Computed values

Within a learned potential, harmonic, at constant volume, on a structure that the potential relaxed and DFT didn't, GaIr5Sc2Si2 (space group P4/mbm, tetragonal) (element: Sc) is found to have a harmonic heat capacity at 298 K by a learned potential of 226 J/(mol K).
Within a learned potential, harmonic, at constant volume, on a structure that the potential relaxed and DFT didn't, SrCa2Br6 (space group Pbcn) is found to have a harmonic heat capacity at 298 K by a learned potential of 217.8 J/(mol K).